First-principles data

formula & space group & method & result \\
\hline
tetragonal platinum(II) sulfide & - & r2SCAN & valence band edge slope dE_v/dT at 300 K with fixed lattice parameters 0.03 meV/K; VBM ZPR (fixed lattice) 7 meV; valence band edge shift at 300 K (fixed lattice) 14 meV \\
TiMg$_6$O$_8$ & Fm$\bar{3}$m & r2SCAN & valence band edge slope dE_v/dT at 300 K with fixed lattice parameters 0.24 meV/K; VBM ZPR (fixed lattice) 367 meV; valence band edge shift at 300 K (fixed lattice) 395 meV \\
ordered W$_{0.25}$Mo$_{0.75}$S$_2$ & P$\bar{6}$m2 & r2SCAN & temperature coefficient of the conduction band edge at 300 K (fixed lattice) -0.19 meV/K; zero-point shift ΔE$_{CBM}$ excluding lattice expansion -42 meV; CBM renormalization at 300 K without thermal expansion -76 meV \\
ZrSiO4 & I41/amd & r2SCAN & valence band edge slope dE_v/dT at 300 K with fixed lattice parameters 0.29 meV/K; VBM ZPR (fixed lattice) 295 meV; valence band edge shift at 300 K (fixed lattice) 336 meV \\
AuBaSeF & Cmme & r2SCAN & temperature coefficient of the conduction band edge at 300 K (fixed lattice) -0.30 meV/K; zero-point shift ΔE$_{CBM}$ excluding lattice expansion -60 meV; CBM renormalization at 300 K without thermal expansion -129 meV \\